Simulation summary

Formula & Symmetry & Theory & Result \\
\hline
C₁₁H₁₆N₄O₅ & #4 & r2SCAN+rVV10 & N 2p orbital occupancy per atom 3.8; DOS-weighted average of E − E_VBM over occupied N 2p states -5.76 eV \\
Ge₄Nb₃Ni₄ & #71 & DFT-r2SCAN & Nb 4d orbital occupancy per atom 4.4; band center ε_4d − EF of occupied Nb states -2.75 eV; Ni 3d orbital occupancy per atom 8.9; band center ε_3d − EF of occupied Ni states -2.42 eV; Ge 4s orbital occupancy per atom 1.3; band center ε_4s − EF of occupied Ge states -9.97 eV \\
N₂PuTeZr & #11 & DFT-r2SCAN & N 2p orbital occupancy per atom 3.9; band center ε_2p − EF of occupied N states -3.51 eV; Te 5s orbital occupancy per atom 1.7; band center ε_5s − EF of occupied Te states -10.98 eV; Te 5p orbital occupancy per atom 4.5; band center ε_5p − EF of occupied Te states -2.46 eV \\
Ga₂La₃Ni & #62 & DFT-r2SCAN & La 5d orbital occupancy per atom 2.2; band center ε_5d − EF of occupied La states -1.58 eV; La 4f orbital occupancy per atom 0.1; band center ε_4f − EF of occupied La states -1.06 eV; Ni 3d orbital occupancy per atom 8.8; band center ε_3d − EF of occupied Ni states -1.87 eV \\
Cl₈Sn₂U & #12 & r2SCAN+rVV10 & U 6d orbital occupancy per atom 2.1; U 5f orbital occupancy per atom 2.8; DOS-weighted average of E − E_VBM over occupied U 5f states -0.86 eV; Sn 5s orbital occupancy per atom 1.9; DOS-weighted average of E − E_VBM over occupied Sn 5s states -5.22 eV; Sn 5p orbital occupancy per atom 1.3 \\
FeNiP & P-62m & DFT-r2SCAN & Fe 3d orbital occupancy per atom 6.7; band center ε_3d − EF of occupied Fe states -3.09 eV; Ni 3d orbital occupancy per atom 8.8; band center ε_3d − EF of occupied Ni states -2.95 eV; P 3p orbital occupancy per atom 3.9; band center ε_3p − EF of occupied P states -5.88 eV \\
AgNiO₄Pt & #74 & r2SCAN+U & O 2p orbital occupancy per atom 4.9; band center ε_2p − EF of occupied O states -4.18 eV \\
Bi₂SSe₂ & #62 & r2SCAN+rVV10 & Bi 6s orbital occupancy per atom 1.9; DOS-weighted average of E − E_VBM over occupied Bi 6s states -10.11 eV; Bi 6p orbital occupancy per atom 2.3; Se 4p orbital occupancy per atom 4.5; DOS-weighted average of E − E_VBM over occupied Se 4p states -2.02 eV; S 3p orbital occupancy per atom 4.7 \\
Ba2La2ZnW2O12 & R-3 & DFT-r2SCAN & Ba 5p orbital occupancy per atom 5.9; DOS-weighted average of E − E_VBM over occupied Ba 5p states -10.68 eV; La 5d orbital occupancy per atom 1.1; DOS-weighted average of E − E_VBM over occupied La 5d states -2.53 eV; La 4f orbital occupancy per atom 0.2; DOS-weighted average of E − E_VBM over occupied La 4f states -1.55 eV \\
FN₃O₂S₄ & #14 & r2SCAN+rVV10 & F 2p orbital occupancy per atom 5.3; DOS-weighted average of E − E_VBM over occupied F 2p states -5.98 eV \\
LaMg₂Ru & #62 & DFT-r2SCAN & La 5d orbital occupancy per atom 2.6; band center ε_5d − EF of occupied La states -2.18 eV; La 4f orbital occupancy per atom 0.3; band center ε_4f − EF of occupied La states -1.72 eV; Ru 4d orbital occupancy per atom 7.7; band center ε_4d − EF of occupied Ru states -2.03 eV \\
Ga₃MnNi₁₂ & #123 & DFT-r2SCAN & Mn 3d orbital occupancy per atom 5.7; band center ε_3d − EF of occupied Mn states -2.59 eV; Ni 3d orbital occupancy per atom 8.8; band center ε_3d − EF of occupied Ni states -2.02 eV; Ga 4s orbital occupancy per atom 1.3; band center ε_4s − EF of occupied Ga states -7.49 eV \\
Ga₄Pd₂RuY & #166 & DFT-r2SCAN & Ga 4s orbital occupancy per atom 1.1; band center ε_4s − EF of occupied Ga states -7.17 eV; Ga 4p orbital occupancy per atom 2.1; band center ε_4p − EF of occupied Ga states -3.71 eV \\
Ca₂S₅ZnZr & #36 & DFT-r2SCAN & Zn 3d orbital occupancy per atom 10; DOS-weighted average of E − E_VBM over occupied Zn 3d states -6.25 eV; Zr 4d orbital occupancy per atom 2.6; S 3p orbital occupancy per atom 5.1; DOS-weighted average of E − E_VBM over occupied S 3p states -2.27 eV \\
F₅In₂Mn & #60 & r2SCAN+U & F 2p orbital occupancy per atom 5.6; band center ε_2p − EF of occupied F states -6.52 eV \\
CaCuO₆Se₂ & #15 & r2SCAN+U & Cu 3d orbital occupancy per atom 9.2; DOS-weighted average of E − E_VBM over occupied Cu 3d states -3.47 eV; Se 4p orbital occupancy per atom 2.1; DOS-weighted average of E − E_VBM over occupied Se 4p states -4.83 eV; O 2p orbital occupancy per atom 5.0; DOS-weighted average of E − E_VBM over occupied O 2p states -2.67 eV \\